Formula, Symmetry, Method, Result
YCo3Ni4O12, Im-3, PBE+U, unit cell volume 388.8 Å³; number of formula units Z 2; volume per atom 9.720 Å³
tetragonal Sr2GeSiN4, "I-4, #82", r2SCAN+D3(BJ), cell volume 216.6 Å³; number of formula units Z 2
triclinic NaCuHgHfSSe3, "P1, #1", GGA-PBEsol, unit cell volume 205.7 Å³; number of formula units Z 1; volume per atom 25.71 Å³
orthorhombic PbMg2S2Se, "Cmc2_1, #36", r²SCAN, cell volume 648.6 Å³; number of atoms in the cell 24